monoclinic ZrW6B7 (space group C2/c, #15), well-separated dopants; vdW-DF; density of states within about 0.4 eV of the Fermi level: 0.364 states/eV per atom
monoclinic FeCr2O8(NO2) (space group C2/m, #12); r2SCAN+U+rVV10; net magnetic moment: 0.00 μB/atom
tetragonal VPd5Au2 (space group I4/mmm, #139); r²SCAN; elastic constant (C11): 230 GPa; elastic constant (C12): 146 GPa; elastic constant (C13): 154 GPa; elastic constant (C33): 217 GPa; elastic constant (C44): 76.1 GPa; elastic constant (C66): 77.9 GPa
triclinic Mg2CuTeO6 (space group P1, #1); HSE06; theoretical widest gap near the Fermi level: 3.595 eV; theoretical gap between filled and empty levels: 3.595 eV; largest spin moment on one atom: 0.780 μB
monoclinic Cu2Ag3Zn4 (space group C2/m, #12); r²SCAN; formation energy: -0.02 eV/atom
trigonal YbIn2Sb2 (space group P-3m1, #164), lattice fixed to that of YbCd2Sb2; MACE-MPA-0 (machine-learned potential) (remark: without LO-TO splitting); highest zone-center phonon frequency: 123 cm-1
cubic Laves phase ScNi2; r²SCAN; interband ε2 (3 eV): 12; interband ε2 (5 eV): 9.2
RhSbAs (space group P21/c); r²SCAN; distance to the next valence band: 0.00 eV
Heusler Co2FeSi; r²SCAN; plasma frequency: 6.30 eV; rms Fermi velocity: 9.98 ×10⁵ m/s; resistivity times mean free path: 13.0 ×10⁻¹⁶ Ω m²; spin polarisation of current: 98 %
monoclinic Ag3PtF7 (space group Cm, #8); r2SCAN+SOC; r2SCAN gap with the coupling: 1.41 eV
orthorhombic Tm5Ni2In4 (space group Pbam, #55); r²SCAN; electrons per atom (filled shells, In 5p): 2.3; band centre from the Fermi level (filled shells, In 5p): -2.41 eV
monoclinic Sc6Hf4C8Bi (space group P21/m, #11); r²SCAN; net magnetic moment: 0.00 μB/atom